- Al4InS7 [#31], (100) slab, InS termination above AlS2, from the bulk band edges: r2SCAN E_vac − E_CBM 5.2 eV
- CaPS3 [#148], freestanding sheet, layer count 1: r2SCAN+D3(BJ) E_vac − E_CBM 3.9 eV
- GaInSb2 [#26], (110) slab, 11.6 Å thick layer: MS2 E_vac − E_CBM 4.0 eV
- Cu4FeGe2S7 [#5], (100) slab, CuS termination above CuS and GeS, from the bulk band edges: HSE06 E_vac − E_CBM 4.2 eV
- Ag3RbTe2 [#12], (110) slab, 8.7 Å thick layer: HSE06 E_vac − E_CBM 2.7 eV
- BaFO5SeV [#61], (010) slab, F termination above Ba, from the bulk band edges: r2SCAN E_vac − E_CBM 3.0 eV
- InSiTe3, sheet: HSEsol E_vac − E_CBM 4.3 eV
- Ag2CaSe4Te [#74], (110) slab, 11.3 Å thick layer: r2SCAN+rVV10 E_vac − E_CBM 4.9 eV
- Cd2P3SbSn2 [#5], (100) slab, a half layer of SbP termination above Sn, from the bulk band edges: r2SCAN+rVV10 E_vac − E_CBM 4.6 eV
- rhombohedral holmium oxyfluoride, (01-12) slab, OF termination above Ho, from the bulk band edges: r2SCAN (remark: 4f levels left out) E_vac − E_CBM 1.3 eV
- GaSF, neutral S vacancy in a sheet, 48-atom cell: HSE12s (remark: doubtful) E_vac − E_CBM 4.1 eV
- SSe2Sr3 [#71], (010) slab, SSe2Sr3 termination above SSe2Sr3, from the bulk band edges: HSE06 E_vac − E_CBM 1.9 eV
- CSn2Y4 [#139], (100) slab, 4.7 Å thick layer: HISS E_vac − E_CBM 2.5 eV
- F6MnSn [#148], (10-14) slab, F termination above F, from the bulk band edges: HSE06 E_vac − E_CBM 4.8 eV
- hafnium disulfide [#166], freestanding sheet, 3-layer-thick film: HSE06+D3 E_vac − E_CBM 5.0 eV
- hexagonal lanthanum bromide, (0001) slab, 20.0 Å thick layer: sX-LDA E_vac − E_CBM 3.1 eV
- AgSTl [#62], (100) slab, a half layer of Tl termination above S, from the bulk band edges: r2SCAN E_vac − E_CBM 3.2 eV
- AlGaN2 [#122], (102) slab, AlGaN2 termination above AlGaN2, from the bulk band edges: HSE06 E_vac − E_CBM 2.5 eV
- Ca2V2O7 [P-1], (100) surface, ending in O over O and O, from the bulk band edges: HSE06 E_vac − E_CBM 3.6 eV
- O7Sc3W [#20], (001) slab, Sc2O3 termination above 2 O, from the bulk band edges: r2SCAN+U E_vac − E_CBM 2.2 eV
- AgSe2Y [#113], (100) slab, 6.6 Å thick layer: PBEsol E_vac − E_CBM 4.0 eV
- antifluorite lithium selenide, (331) slab, Li termination above Se, from the bulk band edges: HSE06 E_vac − E_CBM 1.8 eV
- AsGa4InSb4 [#44], (100) slab, 4.3 Å thick layer: PBEsol E_vac − E_CBM 3.8 eV
- Al3As2P [#5], (100) slab, 17.8 Å thick layer: PBEsol E_vac − E_CBM 4.6 eV
- Li2SeO4·H2O [#4], (10-1) slab, H termination above H, a half layer of O and LiO, from the bulk band edges: HSE06 E_vac − E_CBM 1.6 eV
- Ba2LaO6Sb [#148], (01-12) slab, 2 O termination above LaSb, from the bulk band edges: r2SCAN E_vac − E_CBM 0.3 eV
- Cd2SeTe [#115], (001) slab, a half layer of Cd termination above Se, from the bulk band edges: r2SCAN+rVV10 E_vac − E_CBM 4.6 eV
- magnesium metagermanate, thin (110)-oriented layer, thickness ≈ 8 Å, Se substituted for the outermost O: HSE06 (remark: doubtful) E_vac − E_CBM 4.7 eV
- rhenium dioxide trifluoride [#14], (100) slab, F termination above O, from the bulk band edges: r2SCAN+rVV10 E_vac − E_CBM 5.4 eV
- Br6IrNaRb2 [#164], (10-10) slab, 6.4 Å thick layer: vdW-DF E_vac − E_CBM 2.7 eV
- AgMnS4Sn [#74], (110) slab, a half layer of Ag termination above S, from the bulk band edges: r2SCAN E_vac − E_CBM 5.6 eV
- Al2CaS2Se2 [#66], (001) slab, a half layer of Ca termination above Se, from the bulk band edges: HSE06 E_vac − E_CBM 1.0 eV